DFT results

Ti4InSnC2 in P-6m2, (11-20) surface, 4.7 Å film
functional: PET-MAD-S 1.6 (machine-learned potential)
specific surface energy: 2.26 J/m2

alpha-Cr2O3, (01-12) surface
functional: r²SCAN
specific surface energy: 1.63 J/m2

In3AlTi2Se10 in Cm, monoclinic, (201) surface
functional: r²SCAN+rVV10
remark: perhaps lowered by a distortion
specific surface energy: 0.35 J/m2

V5Ir in Cmmm, orthorhombic, (100) surface, 8.5 Å film
functional: HSE
remark: doubtful: it includes the strain energy of another functional's geometry
specific surface energy: 3.07 J/m2